Computed values

HfSn deposited on ZnSe(001)
functional: r2SCAN with HSE06 band edges
remark: this method failed its lab check
n-type Schottky barrier: 0.72 eV
p-type Schottky barrier: 1.57 eV